r2SCAN run on Mg6PdIn3 intermetallic (No. 11) finished: number of 4d electrons per palladium atom in filled states = 9.7, mean energy of the filled palladium 4d states measured from the Fermi level = -3.35 eV, number of 5s electrons per indium atom in filled states = 1.5, mean energy of the filled indium 5s states measured from the Fermi level = -5.44 eV, number of 5p electrons per indium atom in filled states = 2.9, mean energy of the filled indium 5p states measured from the Fermi level = -2.91 eV